With DFT (PBEsol), we obtain for Mn<sub>3</sub>Ge (Pm-3m, No. 221) (remark: other calculations of this phase find no net moment) a total moment μ<sub>tot</sub> of 4.99 μB per formula unit.

Calculations on MnPtS4 (P-1) with PBEsol+SOC yield a total moment μ<sub>tot</sub> of 0.00 μB per formula unit.

Calculations on Mn<sub>2</sub>NiCuSb<sub>2</sub> (R3m, No. 160) with DFT-LDA yield a total moment μ<sub>tot</sub> of 8.29 μB per formula unit.

Calculations on trigonal PbNd3Hf3SbO14 (P3121) with DFT (r2SCAN) (remark: 4f moments left out) yield a total moment μ<sub>tot</sub> of 0.00 μB per formula unit.

With SCAN, we obtain for CoNi (C2/m) a total moment μ<sub>tot</sub> of 2.58 μB per formula unit.

With r2SCAN+rVV10, we obtain for MnFeSe<sub>2</sub>I (I4<sub>1</sub>/amd, No. 141) a total moment μ<sub>tot</sub> of 4.73 μB per formula unit.

Calculations on K2CdSnO4 (C2) with DFT (r2SCAN) yield a total moment μ<sub>tot</sub> of 0.00 μB per formula unit.

With DFT (r2SCAN), we obtain for Hf<sub>3</sub>CuHgB<sub>5</sub> (P-3m1, No. 164) a total moment μ<sub>tot</sub> of 0.00 μB per formula unit.

Calculations on VRuCoGa (F-43m, No. 216) with hybrid DFT (HSE06) (remark: other calculations of this phase find no net moment) yield a total moment μ<sub>tot</sub> of 1.0 μB per formula unit.

Calculations on Ga<sub>2</sub>SnTe<sub>4</sub> (I4, No. 79) with r2SCAN+rVV10 yield a total moment μ<sub>tot</sub> of 0.00 μB per formula unit.

With r2SCANh, we obtain for Zn<sub>8</sub>Ge<sub>8</sub>MoTe<sub>7</sub>O<sub>48</sub> (P312, No. 149) a total moment μ<sub>tot</sub> of 0.00 μB per formula unit.

With DFT (PBEsol), we obtain for YPtSi (Pnma, No. 62) a total moment μ<sub>tot</sub> of 0.00 μB per formula unit.

With DFT (PBEsol), we obtain for AlWCo<sub>6</sub> (P-6m2, No. 187) (remark: doubtful; another spin order may be lower) a total moment μ<sub>tot</sub> of 4.68 μB per formula unit.

With r2SCAN+U, we obtain for NaCu<sub>4</sub>(AsO<sub>4</sub>)<sub>3</sub> (C2/c, No. 15) a total moment μ<sub>tot</sub> of 0.00 μB per formula unit.

With LDA (VWN), we obtain for rhombohedral Ba2LaRuO6 (R-3) (remark: not the ground state) a total moment μ<sub>tot</sub> of 2.92 μB per formula unit.

Calculations on TiMn<sub>2</sub>Fe (F-43m, No. 216) with DFT (r2SCAN) yield a total moment μ<sub>tot</sub> of 1.99 μB per formula unit.